1. Sn3Sb4 (R-3m): r2SCAN+rVV10 partial DOS of Sn 5s states at EF per eV and Sn atom 0.059, partial DOS of Sn 5p states at EF per eV and Sn atom 0.36, partial DOS of Sb 5s states at EF per eV and Sb atom 0.034, partial DOS of Sb 5p states at EF per eV and Sb atom 0.21
2. WFe4Pt5 (P4/mmm): r²SCAN partial DOS of W 5d states at EF per eV and W atom 0.75, partial DOS of Fe 3d states at EF per eV and Fe atom 0.72, partial DOS of Pt 5d states at EF per eV and Pt atom 0.23
3. CaPdSn (Pnma): r²SCAN partial DOS of Ca 3d states at EF per eV and Ca atom 0.27, partial DOS of Pd 4d states at EF per eV and Pd atom 0.17, partial DOS of Sn 5s states at EF per eV and Sn atom 0.034, partial DOS of Sn 5p states at EF per eV and Sn atom 0.53
4. LiSr4Ag3 (Pmm2): r²SCAN partial DOS of Sr 4d states at EF per eV and Sr atom 0.74, partial DOS of Ag 4d states at EF per eV and Ag atom 0.026
5. Zr3Mn2Ga (P4/mmm): r²SCAN partial DOS of Zr 4d states at EF per eV and Zr atom 0.77, partial DOS of Mn 3d states at EF per eV and Mn atom 0.27, partial DOS of Ga 4s states at EF per eV and Ga atom 0.015, partial DOS of Ga 4p states at EF per eV and Ga atom 0.12
6. Ca3Ni8Cu (R3m): r²SCAN partial DOS of Ca 3d states at EF per eV and Ca atom 0.18, partial DOS of Ni 3d states at EF per eV and Ni atom 0.77, partial DOS of Cu 3d states at EF per eV and Cu atom 0.074
7. BaSc2As2O (P4/mmm): r²SCAN partial DOS of Ba 5d states at EF per eV and Ba atom 0.061, partial DOS of Sc 3d states at EF per eV and Sc atom 0.21, partial DOS of As 4s states at EF per eV and As atom 0.002, partial DOS of As 4p states at EF per eV and As atom 0.17, partial DOS of O 2p states at EF per eV and O atom 0.019
8. CeCu4Al (Cmmm): r²SCAN partial DOS of Ce 5d states at EF per eV and Ce atom 1.12, partial DOS of Ce 4f states at EF per eV and Ce atom 1.26, partial DOS of Cu 3d states at EF per eV and Cu atom 0.12, partial DOS of Al 3p states at EF per eV and Al atom 0.49
9. Mg2Zr7 (P-31m): r²SCAN partial DOS of Zr 4d states at EF per eV and Zr atom 0.88
10. Y2PdPt3Si4 (P-4m2): r²SCAN partial DOS of Y 4d states at EF per eV and Y atom 0.65, partial DOS of Pd 4d states at EF per eV and Pd atom 0.37, partial DOS of Pt 5d states at EF per eV and Pt atom 0.27, partial DOS of Si 3p states at EF per eV and Si atom 0.34
11. Y3CuSi3 (C2/m): r²SCAN partial DOS of Y 4d states at EF per eV and Y atom 0.47, partial DOS of Cu 3d states at EF per eV and Cu atom 0.062, partial DOS of Si 3p states at EF per eV and Si atom 0.13
12. CoNbSe4 (Pmn21): r2SCAN+rVV10 partial DOS of Co 3d states at EF per eV and Co atom 0.077, partial DOS of Nb 4d states at EF per eV and Nb atom 0.35, partial DOS of Se 4p states at EF per eV and Se atom 0.16